compound  space group  method  remark  result
PrO  Fm-3m  r²SCAN  -  bulk modulus 143 GPa
K2BaPu2O7 (potassium barium plutonium oxide)  I4/mmm, #139  r²SCAN shifted to the HSE06 gap  -  computed onset above band gap 0.30 eV; onset of direct absorption at 10 per μm 3.17 eV; direct absorption at 589 nm 0.00 per μm; efficiency of an ideal solar cell 0.5 μm thick by direct absorption 7.1 %
BaVP (barium vanadium phosphide)  P4/nmm, #129  r²SCAN+rVV10  -  states at the Fermi level 0.17 per eV per atom
intermetallic Sr4Zn  I4/mmm, #139  r²SCAN  -  bulk modulus 16 GPa
Ca3Cr2O8 (calcium chromate(V))  C2, #5  r²SCAN+U  -  gap slope with pressure -4.6 meV/GPa; computed gap slope with log volume 0.46 eV; computed least direct gap slope with log volume -0.01 eV; log moment slope with log volume 0.19; hydrostatic bulk modulus 99.3 GPa
intermetallic ScNiPdGa  F-43m, #216  r²SCAN  -  electrons per atom (filled shells, Ga 4s) 1.2; band centre from the Fermi level (filled shells, Ga 4s) -7.11 eV; electrons per atom (filled shells, Ga 4p) 2.6; band centre from the Fermi level (filled shells, Ga 4p) -3.17 eV
La2GeI2  P-3m1, #164  HSE06+SOC  -  undoped Seebeck coefficient with scattering by density of states (300 K) -610 μV/K; undoped Seebeck coefficient with scattering by density of states (600 K) -444 μV/K; undoped Seebeck coefficient with scattering by density of states (900 K) -344 μV/K
Al2TeSe4  I4/m  LDA  without LO-TO splitting  top optical phonon 414 cm-1